Calculated properties

Task: estimate the DFT (r2SCAN) result for N2 Pb1 Sc3 (space group P63/mmc).
Answer: magnetic moment per formula unit 0.00 μB

Task: estimate the LAK result for Hf1 O4 V1 (space group P21212) (remark: another spin order may be lower).
Answer: magnetic moment per formula unit 1.00 μB

Q: What does rev-vdW-DF2 give for Mn1 Sn2 (space group I4/mcm) (remark: other calculations of this phase find no net moment)?
A: The magnetic moment per formula unit is 2.00 μB.

Q: What does revPBE give for Nb1 O8 Ti3 (space group C2/m)?
A: The magnetic moment per formula unit is 0.02 μB.